Calculated properties

Ca2BiO6As in Cmc21 / r²SCAN / cell volume (Z = 4): 587.6 Å³
SnHgAg2S3Te in Cm / rev-vdW-DF2 / cell volume (Z = 2): 435.9 Å³ / volume per atom: 27.24 Å³
potassium lithium magnesium oxide KLiMg3O4 in Cm / PBEsol / cell volume: 221.7 Å³ / number of atoms in the cell: 18
Hg2AuIrRh2Y2 in Pmmm / r2SCAN+rVV10 / cell volume: 145.1 Å³ / number of atoms in the cell: 8 / volume per atom: 18.14 Å³
magnesium iridium rhodium silicide Mg3Ir2RhSi3 in P-62m / PET-OMAD-S (machine-learned potential) / cell volume (9 atoms): 129.9 Å³ / volume per atom: 14.43 Å³
Al5PAsSb3 in R3m / MACE-MPA-0 (machine-learned potential) / cell volume (hexagonal axes): 791.9 Å³ / number of formula units Z: 3
NaYPd10 intermetallic in P6/mmm / PBEsol / cell volume (12 atoms): 206.6 Å³
magnesium chromium vanadium sulfide MgCr2VS6 in R-3 / r2SCAN+rVV10 / cell volume (hexagonal axes, Z = 3): 535.5 Å³
cesium silver tantalum sulfide Cs2AgTaS4 in C2 / HSEsol / cell volume: 507.2 Å³ / number of atoms in the cell: 16
Zn4Hg2S3Te3 in P3m1 / SG4 / cell volume: 305.2 Å³ / number of formula units Z: 1 / volume per atom: 25.43 Å³
RhNi3Pd2 intermetallic in P4/mmm / PET-OMat-S (machine-learned potential) / cell volume: 77.88 Å³ / number of atoms in the cell: 6
aluminum selenide Al3Se2 in R-3m / r²SCAN / cell volume (hexagonal axes): 297.4 Å³ / number of formula units Z: 3
Mg3InBi intermetallic in Cmcm / r2SCAN+rVV10 / cell volume: 480.6 Å³ / number of formula units Z: 4
Cs6OSe2 in P-3m1 / r²SCAN / cell volume: 350.1 Å³ / number of formula units Z: 1
LaAg2SbTe3S in Pm / r2SCAN+D3(BJ)+SOC / cell volume (Z = 1): 223.6 Å³ / volume per atom: 27.95 Å³
double perovskite ScBa2SbO6 / r²SCAN / cell volume (40 atoms): 555.6 Å³